r2SCAN+rVV10 run on PdBaRbS7 (Cm) finished: volume of the conventional unit cell (Z = 4) = 1020 Å³